Simulation summary

Q: What does PBE give for TaBiSrO6 [P312]?
A: The unit cell volume is 142.4 Å³ and the number of atoms in the cell is 9.

Q: What does HSE06 give for Ru7Ga3 [C2/m]?
A: The unit cell volume (Z = 2) is 271.2 Å³.

Q: What does PET-OMat-S (machine-learned potential) give for CuMg2Ge [F-43m]?
A: The unit cell volume is 278.0 Å³ and the number of formula units Z is 4.

Q: What does r²SCAN give for CdCu2O4 [Fd-3m]?
A: The unit cell volume is 638.1 Å³ and the number of atoms in the cell is 56.

Task: estimate the PBE result for NiCuSrAs2 [I-4m2].
Answer: unit cell volume 187.9 Å³ and number of atoms in the cell 10

Q: What does PBEsol give for cubic ruthenium ditelluride?
A: The unit cell volume is 259.2 Å³ and the number of formula units Z is 4.

Task: estimate the PBEsol result for Sn4SSe2Te [Pmmm].
Answer: unit cell volume (8 atoms) 213.8 Å³

Q: What does PBEsol give for TlLa2NaSeS3 [Pm]?
A: The unit cell volume (Z = 1) is 220.5 Å³.

Task: estimate the PET-MAD-S 1.6 (machine-learned potential) result for TiScN2 [R-3m].
Answer: unit cell volume (hexagonal axes, 12 atoms) 124.2 Å³ and volume per atom 10.35 Å³

Task: estimate the PBEsol result for Mg2Sc3TiC2Sn2 [Fmmm].
Answer: unit cell volume (Z = 4) 681.8 Å³

Task: estimate the HSEsol result for Ni2TaTi3 [Fmm2].
Answer: unit cell volume (24 atoms) 343.9 Å³ and volume per atom 14.33 Å³

Task: estimate the HSE06 result for AlWO4 [C2/m].
Answer: unit cell volume 236.9 Å³ and number of formula units Z 4

Q: What does vdW-DF-cx give for rock-salt BaS [Fm-3m]?
A: The unit cell volume is 255.2 Å³, the number of atoms in the cell is 8 and the volume per atom is 31.90 Å³.

Q: What does r2SCAN-L give for gamma-CuTi-type AgZr?
A: The unit cell volume (Z = 2) is 80.88 Å³ and the volume per atom is 20.22 Å³.

Q: What does r²SCAN give for CoCaGe3 [Pm-3n]?
A: The unit cell volume (40 atoms) is 680.0 Å³.

Q: What does r2SCAN+D3(BJ) give for SnRuVTi [F-43m]?
A: The unit cell volume is 250.4 Å³ and the number of formula units Z is 4.

Q: What does LDA give for CuAl2-type In2Ag?
A: The unit cell volume (Z = 4) is 251.6 Å³.

Task: estimate the PBEsol result for ZnCd3Se4 [R3m].
Answer: unit cell volume (hexagonal axes) 639.4 Å³ and number of formula units Z 3

Task: estimate the r2SCAN+rVV10 result for Sn2InGe4Te8 [P-1].
Answer: unit cell volume 472.3 Å³, number of atoms in the cell 15 and volume per atom 31.49 Å³

Task: estimate the r2SCAN+rVV10+SOC result for GeFBr [Pmn21].
Answer: unit cell volume 129.3 Å³ and number of atoms in the cell 6

Q: What does PW91 give for InAgO [Cmme]?
A: The unit cell volume (12 atoms) is 226.6 Å³.

Task: estimate the r²SCAN result for ZrCu [Pm-3m].
Answer: unit cell volume (Z = 1) 34.49 Å³

Task: estimate the r²SCAN result for ZnHgMg2S4 [I-42m].
Answer: unit cell volume 361.3 Å³ and number of atoms in the cell 16

Q: What does PBE give for Ge7Si [Amm2]?
A: The unit cell volume is 375.9 Å³, the number of formula units Z is 2 and the volume per atom is 23.49 Å³.

Task: estimate the PET-OMat-S (machine-learned potential) result for Sn4AuIn4Ag [C2].
Answer: unit cell volume 522.0 Å³ and number of formula units Z 2

Q: What does r2SCAN+rVV10 give for Y2ZrGeTe6 [P63/mcm]?
A: The unit cell volume is 695.8 Å³, the number of formula units Z is 2 and the volume per atom is 34.79 Å³.

Task: estimate the r2SCAN+rVV10 result for SnZr2O6 [Pbcn].
Answer: unit cell volume (Z = 4) 434.9 Å³

Task: estimate the CHGNet 0.3.0 (machine-learned potential) result for AlB2-type yttrium diboride.
Answer: unit cell volume 36.50 Å³ and number of formula units Z 1

Task: estimate the LDA result for nickeline (NiAs) [P63/mmc].
Answer: unit cell volume (Z = 2) 54.34 Å³

Task: estimate the r2SCAN+rVV10 result for V8O [C2/m].
Answer: unit cell volume 222.5 Å³, number of atoms in the cell 18 and volume per atom 12.36 Å³

Q: What does PBE give for titanium aluminide [Amm2]?
A: The unit cell volume is 196.9 Å³ and the number of atoms in the cell is 12.

Q: What does PBE give for NiSi2 [Fm-3m]?
A: The unit cell volume is 161.9 Å³, the number of atoms in the cell is 12 and the volume per atom is 13.49 Å³.